Calculated properties

With r²SCAN+rVV10, we obtain for NiAuSn in Pnma a magnetic moment of 0.00 μB/formula unit.

With DFT-HSE06, we obtain for CrPdAgAu in Pmmm (remark: another spin order may be lower) a magnetic moment of 4.48 μB/formula unit.

With r²SCAN+D3(BJ), we obtain for Rb2ReCl6 in Fm-3m (remark: not the ground state) a magnetic moment of 3.00 μB/formula unit.

With DFT-r2SCAN, we obtain for LiScSi2 in Cmcm a magnetic moment of 0.00 μB/formula unit.

Calculations on Na2CrZr2Se6 in C2/m with DFT-r2SCAN yield a magnetic moment of 0.00 μB/formula unit.

Calculations on Cd2O(OH)2 in P-3m1 with r²SCAN+D4 yield a magnetic moment of 0.00 μB/formula unit.

With r²SCAN+U, we obtain for Zn3CoAl8O16 in P-4m2 a magnetic moment of 0.00 μB/formula unit.

Calculations on TaFeCo4 in F-43m with DFT-HSE06 (remark: another spin order may be lower) yield a magnetic moment of 9.24 μB/formula unit.

Calculations on scheelite-type lutetium orthovanadate with r²SCAN+U yield a magnetic moment of 0.00 μB/formula unit.

With DFT-PBE, we obtain for Ru9Hg3BC2 in P-3m1 (remark: another spin order may be lower) a magnetic moment of 4.07 μB/formula unit.

With DFT-r2SCAN, we obtain for Ti2Ag3 in I4/mmm (remark: another spin order may be lower) a magnetic moment of 2.17 μB/formula unit.

With DFT-r2SCAN, we obtain for Pt5Ge2 in C2/c a magnetic moment of 0.00 μB/formula unit.

Calculations on Lu6Pd16In7 in Fm-3m with DFT-r2SCAN yield a magnetic moment of 0.00 μB/formula unit.

With DFT-PBEsol, we obtain for Co4B3 in C2/c (remark: other calculations of this phase find no net moment) a magnetic moment of 1.17 μB/formula unit.

Calculations on BaZrGe3O9 in P-6c2 with DFT-r2SCAN yield a magnetic moment of 0.00 μB/formula unit.

Calculations on Mn4RhAu3 in I4/mmm with AM05 (remark: not the ground state) yield a magnetic moment of 16.57 μB/formula unit.

With r²SCAN+rVV10, we obtain for RbCaPuBr6 in P-31c a magnetic moment of 5.00 μB/formula unit.

Calculations on MgAl2GeN4 in Pmn21 with DFT-r2SCAN yield a magnetic moment of 0.00 μB/formula unit.

With r²SCAN+rVV10, we obtain for Sn17BSe35F in Cm a magnetic moment of 0.00 μB/formula unit.

Calculations on Li4MnCo3O8 in R-3m with DFT-r2SCAN (remark: another spin order may be lower) yield a magnetic moment of 13.93 μB/formula unit.

With DFT-PBEsol, we obtain for Ti7InH4 in P4/mmm a magnetic moment of 0.00 μB/formula unit.

Calculations on RbZnI3 in Cmc21 with r²SCAN+rVV10 yield a magnetic moment of 0.00 μB/formula unit.

Calculations on Li2GeS3 in P61 with DFT-r2SCAN yield a magnetic moment of 0.00 μB/formula unit.

With LAK, we obtain for W3Mn3B4 in Amm2 (remark: other calculations of this phase find no net moment) a magnetic moment of 7.31 μB/formula unit.